DFT results

| Formula | Space group | Functional | Average distance from the Zr site to its 8 nearest neighbors [Å] |
|---|---|---|---|
| monoclinic W3Ta2Zr | P2/m | r²SCAN | 2.846 |